Compound & Method & Remark & Result \\
\hline
Im-3m Fe(100) on P4/mmm TiAlN2(001) [rock salt (100)] & r2SCAN+rVV10 & - & separation work 4.67 J m-2; shortest nearest-neighbour distance across the interface 2.01 angstrom; contact potential 2.15 eV \\
TaB₂(101̄1)/NdRhO₃(100) interface & r2SCAN+rVV10 & this method failed a lab check: work of separation & separation work 2.87 J m-2 \\
MgF₂(110)/InGaSb₂(100) [zincblende (110)] interface & r2SCAN+rVV10 & - & separation work 0.616 J m-2; shortest nearest-neighbour distance across the interface 2.37 angstrom; interface dipole barrier 0.376 eV \\
Os(0001)/RuAl(111) interface & r2SCAN+rVV10 & - & separation work 4.87 J m-2; shortest nearest-neighbour distance across the interface 2.46 angstrom; contact potential 0.73 eV \\
P6/mmm HfB2(0001) on Cmcm CaSO4(001) & r2SCAN+rVV10 & this method failed a lab check: work of separation & separation work 0.750 J m-2 \\
Cd(0001)–TaC(110) interface & r2SCAN+rVV10 & - & ideal work of separation (W_sep) 2.24 J m-2; work of adhesion Wad (at most 2γ_metal) 0.919 J m-2; Young–Dupré contact angle 0 degrees; interfacial separation 2.37 angstrom \\
Ca(001)–B-terminated TiB₂(0001) interface & r2SCAN+rVV10 & - & ideal work of separation (W_sep) 3.33 J m-2; work of adhesion Wad (at most 2γ_metal) 1.10 J m-2; Young–Dupré contact angle 0 degrees; interfacial separation 2.01 angstrom \\
Ta(110)–ZnO(101̄0) interface & r2SCAN+rVV10 & this method failed its lab check & ideal work of separation (W_sep) 2.95 J m-2; work of adhesion Wad (at most 2γ_metal) 2.95 J m-2; Young–Dupré contact angle 88 degrees \\
NiSb(101̄0)/MnAl(001) interface, lattice match 3 & r2SCAN+rVV10 & - & separation work 2.34 J m-2; shortest nearest-neighbour distance across the interface 2.47 angstrom; contact potential 0.944 eV \\
Ta₂C(101̄0)/Cu₃Al(100) interface & r2SCAN+rVV10 & - & separation work 4.14 J m-2; shortest nearest-neighbour distance across the interface 2.48 angstrom; contact potential -0.56 eV \\
Au(110)/GdScO₃(001) interface & r2SCAN+rVV10 & this method failed a lab check: work of separation & separation work 1.21 J m-2 \\
CuTe(001)/SnF₄(001) interface & r2SCAN+rVV10 & this method failed a lab check: work of separation & separation work 0.30 J m-2 \\
P21/c Pt5Se4(001) on Fm-3m Na2Se(110) & r2SCAN+rVV10 & this method failed a lab check: work of separation & separation work 0.917 J m-2 \\
cubic ZnS(110)/LiC(101) interface & r2SCAN+rVV10 & - & separation work 0.580 J m-2; shortest nearest-neighbour distance across the interface 2.02 angstrom; interface dipole barrier 1.80 eV \\
NbIr₃(111)/SnSe(100) (Pnma) interface & r2SCAN+rVV10 & this method failed a lab check: work of separation & separation work 1.87 J m-2 \\
Ba₂PbO₄(001)/BaMg₂P₂(101̄1) interface & r2SCAN+rVV10 & - & separation work 1.15 J m-2; shortest nearest-neighbour distance across the interface 1.98 angstrom; interface dipole barrier -1.44 eV \\
KTaO₃(110)/CuGaSe₂(101) interface, lattice match 2 & r2SCAN+rVV10 & - & separation work 0.688 J m-2; shortest nearest-neighbour distance across the interface 1.92 angstrom; interface dipole barrier -0.909 eV \\
Fm-3m CaF2(111) on P21/c La2SiO5(010) & r2SCAN+rVV10 & - & separation work 0.67 J m-2; shortest nearest-neighbour distance across the interface 2.19 angstrom; interface dipole barrier -0.04 eV \\
SrGa₄(101)/GeSb₂Te₄(0001) interface & r2SCAN+rVV10 & this method failed a lab check: work of separation & separation work 0.883 J m-2 \\
SrRuO₃(010)/SrHfO₃(010) interface & r2SCAN+rVV10 & this method failed a lab check: work of separation & separation work 3.26 J m-2 \\
Zr₅Ge₃(101̄0)/CdTe(110) interface & r2SCAN+rVV10 & this method failed a lab check: work of separation & separation work 1.89 J m-2 \\
Pt(111)/CdSnP₂(110) interface & r2SCAN+rVV10 & this method failed a lab check: work of separation & separation work 2.69 J m-2 \\
CaAg(010)/SrCO₃(001) interface & r2SCAN+rVV10 & this method failed a lab check: work of separation & separation work 0.637 J m-2 \\
NbC(100)/TaO₂(110) interface & r2SCAN+rVV10 & - & separation work 1.33 J m-2; shortest nearest-neighbour distance across the interface 2.11 angstrom \\